- cubic K$_2$O(110) with a cubic HoNiSb(110) overlayer: r²SCAN+rVV10 separation work 1.97 J/m2, smallest cross-interface atomic separation 2.11 Å, interface dipole potential step ΔV 3.40 eV
- HfCrB$_2$ (hafnium chromium boride) in Amm2, orthorhombic: r²SCAN L* value 76, CIELAB red-green coordinate a* 4, colour coordinate b* 1, colour coordinate C* (CIELAB) 4
- IrSi$_2$ (iridium silicide) in Fm-3m, cubic: r²SCAN V/N 15.2 Å³ per atom
- intermetallic CaPt$_2$AlGa in P4/nmm, tetragonal: r²SCAN formation energy from the elements -1.05 eV atom⁻¹